Calculated properties

[PET-MAD, in a cluster expansion on structures that the potential relaxed and DFT didn't] PdAsS (P213, cubic), pair: As S: ordering energy ΔE_ord (CE trained on ML potential energies) = 66 meV per atom